First-principles data

formula  symmetry  case  method  result  measured
ZrNb5Ru6  No. 10  -  r²SCAN  states at the Fermi level 0.58 per eV per atom  -
AuIn4S3  Pmmn  (001) surface, ending in 2 S over 2 In  r2SCAN+rVV10  outer atoms move out from slab middle (S) 0.11 Å  -
LiI  No. 194  -  r2SCAN+rVV10  formation energy -1.36 eV/atom  LiI (cubic, Fm-3m): formation enthalpy -270.3 kJ/mol (298 K)
Al2SnO4  No. 40  C interstitial defect  r2SCAN, against HSE06's band edges  defect's donor level, below the conduction-band bottom 2.81 eV; defect's acceptor level, above the valence-band top 2.59 eV; defect's deepest level, from the nearer band edge 2.09 eV  -